| Formula | Space group | System | Method | Result |
|---|---|---|---|---|
| Mn2CsN2 | I4/mmm | transition: Néel | r2SCAN | energy of disordered spins above the order 175 meV per spin; share of their size that disordered spins keep 99 %; change of pressure as the spins disorder 0.8 GPa |
| MnPbBaO4 | I4mm | double counting: following, kelvin: 600 | PBEsol+DMFT at 600 K, paramagnetic | paramagnet's gap by DMFT 0.7 eV; paramagnet's largest lasting local moment along one axis by DMFT 2.9 μB; largest instantaneous local moment along one axis by DMFT 3.13 μB |